DFT results

CuTaO₃ (R3̄c, no. 167) | DFT-r2SCAN (remark: no self-trapped carrier was found) | self-trapping energy of the electron polaron 0.00 eV